{"compound": "Rh₂Al₂Si", "space_group": "P3̄m1, trigonal", "method": "r2SCAN meta-GGA", "unit cell volume [Å³]": 73.80, "number of atoms in the cell": 5, "volume per atom [Å³]": 14.76}
{"compound": "La₄Rh₂Au", "space_group": "I4̄2d, tetragonal", "method": "r2SCAN+rVV10", "unit cell volume (Z = 4) [Å³]": 746.5, "volume per atom [Å³]": 26.66}